AuGeTe4 (space group No. 12), +2.4% biaxial strain in the (010) plane, other dimensions held | DFT (r2SCAN) | softest optical mode frequency at q = 0 (negative if unstable) -64.33 cm^-1
Ti2NbCu6 (space group No. 191) | DFT-PBEsol | softest optical mode frequency at q = 0 (negative if unstable) 93.85 cm^-1 | basal-plane resistivity due to electron-phonon scattering at room temperature 26.53 micro-ohm cm | phonon resistivity ρph parallel to c at room temperature 12.42 micro-ohm cm | e-ph coupling constant 0.358 | electron mean free path λ (300 K) 6.305 nm
InAl3As2Sb2 (space group R3m), at 1.5 GPa | DFT (r2SCAN) | softest optical mode frequency at q = 0 (negative if unstable) 41.49 cm^-1
silicon(IV) oxide (space group No. 14), -1.5% biaxial strain in the (100) plane | DFT (r2SCAN) | softest optical mode frequency at q = 0 (negative if unstable) 35.96 cm^-1 | relative permittivity εr (electronic contribution, averaged over directions) 2.201 | isotropically averaged refractive index n(λ → ∞) 1.483 [experiment: unstrained SiO2 (amorphous): refractive index 1.46 (glass); unstrained SiO2 (α-quartz, P3121): electronic permittivity 2.4]
CaNiGeSi2 (space group No. 107) | DFT-PBEsol | softest optical mode frequency at q = 0 (negative if unstable) 118.4 cm^-1 | basal-plane resistivity due to electron-phonon scattering at room temperature 17.88 micro-ohm cm | phonon resistivity ρph parallel to c at room temperature 29.35 micro-ohm cm | e-ph coupling constant 0.389 | electron mean free path λ (300 K) 8.381 nm
La2PtCu (space group No. 38), -2.4% biaxial strain in the (100) plane | DFT (r2SCAN) | softest optical mode frequency at q = 0 (negative if unstable) 70.93 cm^-1
HfZrAs2S2 (space group No. 44) | PET-MAD-S 1.6 (machine-learned potential) | softest optical mode frequency at q = 0 (negative if unstable) 99.20 cm^-1
AlIn3NP3 (space group No. 8), +2.4% shear strain between [100] and [010] | PET-MAD-S 1.6 (machine-learned potential) | softest optical mode frequency at q = 0 (negative if unstable) 59.97 cm^-1
chalcopyrite copper thiogallate | DFT (LDA) | softest optical mode frequency at q = 0 (negative if unstable) 89.18 cm^-1
Sn3Se4Te2 (space group No. 164) | r2SCAN+D3(BJ) | softest optical mode frequency at q = 0 (negative if unstable) 17.01 cm^-1
AgSiAs (space group No. 160) | PET-OMat-S (machine-learned potential) | softest optical mode frequency at q = 0 (negative if unstable) 88.25 cm^-1
Ir2BC3 (space group No. 42) | DFT (r2SCAN) (remark: doubtful: the cell isn't fully relaxed) | softest optical mode frequency at q = 0 (negative if unstable) -126.9 cm^-1
Ti2V3C4 (space group No. 12), at 4 GPa | DFT-PBEsol | softest optical mode frequency at q = 0 (negative if unstable) 228.7 cm^-1
silicon(IV) sulfide (space group No. 154), at 3 GPa | r2SCAN+D3(BJ)-ATM | softest optical mode frequency at q = 0 (negative if unstable) 78.96 cm^-1 | relative permittivity εr (electronic contribution, averaged over directions) 5.817 | isotropically averaged refractive index n(λ → ∞) 2.412 | refractive index difference ne − no 0.132
KLi2SbSe3S (space group Cm) | DFT (r2SCAN) | softest optical mode frequency at q = 0 (negative if unstable) 57.19 cm^-1 | relative permittivity εr (electronic contribution, averaged over directions) 4.666 | isotropically averaged refractive index n(λ → ∞) 2.160
CaFePtSi2 (space group No. 119) | SevenNet-l3i5 (machine-learned potential) | softest optical mode frequency at q = 0 (negative if unstable) 125.7 cm^-1